Formula, Symmetry, Case, Method, Remark, Result
chromium disulfide, "R3m, rhombohedral", "free-standing 2D crystal, 3 layers", rVV10, -, cleavage energy 0.48 J/m^2
Ru-Rh-Zn compound RuRh2Zn, "P4/mmm, tetragonal", -, r²SCAN, -, interband contribution to ε2 at 0.5 eV 122; interband contribution to ε2 at 0.75 eV 86; interband contribution to ε2 at 1 eV 80; interband contribution to ε2 at 1.25 eV 73; interband contribution to ε2 at 1.5 eV 48; interband contribution to ε2 at 2 eV 38
CoZn, Pmma, -, r²SCAN, -, mean Bader basin volume V_Bader of Co 12.1 Å^3; mean Bader basin volume V_Bader of Zn 11.9 Å^3
Ba1 O11 P2 Ta2, "R-3m, rhombohedral", -, r²SCAN, -, Ta quadrupolar coupling constant CQ (absolute value) 510 MHz; highest-frequency Ta NQR line 109 MHz; EFG tensor eigenvalue Vzz for P -3.66 ×10²¹ V/m²; quadrupole asymmetry parameter for phosphorus 0.00
boron monoselenide, -, "free-standing 2D crystal, two layers, turned 180°, Se over a hollow", r2SCAN+rVV10, -, E_vac − E_CBM 3.03 eV
Ba2LuOsO6, Fm-3m, 189Os Mössbauer spectrum, r²SCAN, -, Os Mössbauer isomer shift with respect to the ¹⁸⁹Ir source -0.09 mm/s
ZrSnO4, I-4m2, +1.6% biaxial strain in the (001) plane, r²SCAN, -, lowest ω_opt(Γ) (< 0 if imaginary) 143.8 cm-1; direction-averaged lattice contribution to the thermal conductivity at 300 K 19.87 W/(m K); basal-plane (⊥ c) lattice thermal conductivity at T = 300 K 23.38 W/(m K); c-axis κ_lat at 300 K 12.85 W/(m K); orientation-averaged phonon thermal conductivity at 300 K for isotopically pure material 20.25 W/(m K)
AgInTeS, I212121, "(110) surface, ending in S over AgIn, from the bulk band edges", HSE, -, surface ionization energy 5.94 eV
CuC2N3, Pnma, -, r²SCAN, -, volume per atom 13.6 A^3/atom
Tl2HgBr4, C2/m, -, r2SCAN+rVV10, -, number of 6s electrons per thallium atom in filled states 1.9; centre of gravity of the occupied Tl 6s states with respect to the top of the valence band -3.45 eV; number of 6p electrons per thallium atom in filled states 0.9; number of 5d electrons per mercury atom in filled states 10; centre of gravity of the occupied Hg 5d states with respect to the top of the valence band -5.83 eV; number of 4p electrons per bromine atom in filled states 5.4
cassiterite (stannic oxide), -, vacancy–hydrogen complex (V_Sn–H_i), r²SCAN, v_Sn–H_i can rearrange into a lower defect; v_Sn can rearrange into a lower defect, association energy for V_Sn⁻³ + H_i⁺¹ ⇌ (V_Sn-H_i)⁻² (energy released on pairing) 3.00 eV
Cu1 O10 Si4 Zn1, "P4/ncc, tetragonal", -, r2SCAN shifted to the HSE06 gap, -, n(0) 1.62; high-frequency relative permittivity 2.64; refractive index n (λ = 589 nm) 1.64; birefringence in the long-wavelength limit 0.045; double refraction for 589 nm light 0.052; Abbe number (νd) 58